DFT results

Ga6ScAlO12 [R-3] by r2SCAN meta-GGA -> electron band mass 0.30 mₑ
CaGe2Te3 [No. 71] by GLLB-SC (remark: doubtful) -> electron band mass 0.13 mₑ
nickel(II) carbonate (NiCO3) [No. 62] by r2SCAN+U -> electron band mass 17.00 mₑ
LiAgAt2 [No. 156] by r2SCAN+rVV10 -> electron band mass 0.18 mₑ
SiNH6F [No. 160] by PBEsol+D3 -> electron band mass 0.57 mₑ
Li2AlRhO4 [No. 12] by r2SCAN meta-GGA -> electron band mass 1.30 mₑ
Bi6SeO12 [No. 148] by r2SCAN meta-GGA -> electron band mass 1.20 mₑ
In4Te2SeS [No. 160] by r2SCAN+D3(BJ) -> electron band mass 0.11 mₑ
GeSi4C5 [Imm2] by DFT-LDA (remark: doubtful) -> electron band mass 0.30 mₑ
Na2LaSbTe3S [No. 6] by HSE06 hybrid DFT (remark: doubtful) -> electron band mass 0.26 mₑ
Cu2InAlS4 [I-42m] by DFT-LDA -> electron band mass 0.12 mₑ
RbSrIrH6 [No. 216] by r2SCAN meta-GGA -> electron band mass 0.70 mₑ
Li2Fe2NpO6 [No. 12] by r2SCAN+U -> electron band mass 12.00 mₑ
CsAsS3 [No. 71] by mBJ -> electron band mass 2.20 mₑ